Simulation summary

Formula & Functional & Remark & Result \\
\hline
a-Sn$_{0.79}$Si$_{0.21}$O$_{2}$ & r²SCAN+rVV10 & a learned potential made the glass; this method failed its lab check; its conductivities tend to be low & harmonic (Allen-Feldman) thermal conductivity at 600 K 0.771 W/mK \\
a-Sn$_{0.42}$Ga$_{0.29}$In$_{0.15}$Zn$_{0.14}$O$_{1.64}$ & r²SCAN+rVV10 & a learned potential made the glass; this method failed its lab check; its conductivities tend to be low & harmonic (Allen-Feldman) thermal conductivity at 600 K 0.957 W/mK \\
amorphous N40Si30B15H15 at 2.541 g/cm³ & r²SCAN+rVV10 & a learned potential made the glass; this method failed its lab check; its conductivities tend to be low & harmonic (Allen-Feldman) thermal conductivity at 100 K 0.410 W/mK; harmonic (Allen-Feldman) thermal conductivity at 150 K 0.640 W/mK; harmonic (Allen-Feldman) thermal conductivity at 200 K 0.816 W/mK; harmonic (Allen-Feldman) thermal conductivity at 250 K 0.948 W/mK; harmonic (Allen-Feldman) thermal conductivity at 400 K 1.19 W/mK; harmonic (Allen-Feldman) thermal conductivity at 500 K 1.27 W/mK \\
a-Zr$_{0.84}$Ti$_{0.16}$O$_{2}$ & r²SCAN+rVV10 & a learned potential made the glass; this method failed its lab check; its conductivities tend to be low & harmonic (Allen-Feldman) thermal conductivity at 100 K 0.496 W/mK; harmonic (Allen-Feldman) thermal conductivity at 150 K 0.719 W/mK; harmonic (Allen-Feldman) thermal conductivity at 200 K 0.878 W/mK; harmonic (Allen-Feldman) thermal conductivity at 250 K 0.990 W/mK; harmonic (Allen-Feldman) thermal conductivity at 400 K 1.16 W/mK; harmonic (Allen-Feldman) thermal conductivity at 500 K 1.22 W/mK \\
a-La$_{0.9}$Al$_{0.1}$O$_{1.5}$ & r²SCAN+rVV10 & a learned potential made the glass; this method failed its lab check; its conductivities tend to be low & harmonic (Allen-Feldman) thermal conductivity at 600 K 0.776 W/mK \\
a-Si–Te (25 at.% Si and 75 at.% Te) & r²SCAN+rVV10 & a learned potential made the glass; this method failed its lab check; its conductivities tend to be low & harmonic (Allen-Feldman) thermal conductivity at 600 K 0.112 W/mK \\
a-Si$_{0.47}$N$_{0.43}$O$_{0.1}$ (2.589 g/cm3) & r²SCAN+rVV10 & a learned potential made the glass; this method failed its lab check; its conductivities tend to be low & harmonic (Allen-Feldman) thermal conductivity at 600 K 1.31 W/mK \\
a-In$_{0.56}$Zn$_{0.2}$Mg$_{0.19}$Ga$_{0.05}$O$_{1.305}$ & r²SCAN+rVV10 & a learned potential made the glass; this method failed its lab check; its conductivities tend to be low & harmonic (Allen-Feldman) thermal conductivity at 600 K 0.891 W/mK \\
a-Ta$_{0.68}$Si$_{0.13}$Ti$_{0.13}$Ga$_{0.06}$O$_{2.31}$ & r²SCAN+rVV10 & a learned potential made the glass; this method failed its lab check; its conductivities tend to be low & harmonic (Allen-Feldman) thermal conductivity at 600 K 0.806 W/mK \\
a-Ge$_{0.37}$Te$_{0.3}$Se$_{0.14}$S$_{0.19}$ & r²SCAN+rVV10 & a learned potential made the glass; this method failed its lab check; its conductivities tend to be low & harmonic (Allen-Feldman) thermal conductivity at 600 K 0.145 W/mK \\
amorphous aluminum silicon oxynitride (Si/(Al+Si) = 0.5, N/(N+O) = 0.5) & r²SCAN+rVV10 & a learned potential made the glass; this method failed its lab check; its conductivities tend to be low & harmonic (Allen-Feldman) thermal conductivity at 600 K 1.69 W/mK \\